DFT results

Compound & Space group & Theory & Result \\
\hline
Zn$_3$Ga$_{24}$N$_{27}$H$_2$ & R3m, #160 & r2SCAN & conventional cell volume (hexagonal axes) 1885 Å³; number of atoms in the cell 168; volume per atom 11.22 Å³ \\
Cs$_3$HF$_2$ & P-3m1, #164 & LDA & conventional cell volume 153.8 Å³; number of atoms in the cell 6; volume per atom 25.64 Å³ \\
NbTiB$_4$ & P6/mmm, #191 & PBEsol & conventional cell volume (Z = 1) 52.34 Å³ \\
Zr$_2$O$_2$SeS & P4/nmm, #129 & r2SCAN+rVV10 & conventional cell volume 171.6 Å³; number of formula units Z 2 \\
Bi-II & - & PBE+SOC & conventional cell volume 139.5 Å³; number of atoms in the cell 4 \\
xenotime-type LuAsO$_4$ & - & PET-OMat-S (machine-learned potential) & conventional cell volume 308.2 Å³; number of atoms in the cell 24 \\
ZrTaWB$_6$ & P6$_3$/mmc, #194 & r2SCAN & conventional cell volume (Z = 2) 167.6 Å³ \\
AgZn2GaS4 & I-42m & r2SCAN+rVV10 & conventional cell volume (16 atoms) 323.8 Å³; volume per atom 20.24 Å³ \\
Re$_2$NiOs & Cmcm, #63 & r2SCAN & conventional cell volume 214.4 Å³; number of formula units Z 4; volume per atom 13.40 Å³ \\
Ag2ReO4 & P3m1 & PBEsol & conventional cell volume 257.3 Å³; number of atoms in the cell 14; volume per atom 18.38 Å³ \\
Pd & I4/mmm, #139 & vdW-DF2 & conventional cell volume (2 atoms) 34.50 Å³ \\
SrTiO$_3$ & P4mm, #99 & PET-MAD-S 1.6 (machine-learned potential) & conventional cell volume (5 atoms) 59.73 Å³ \\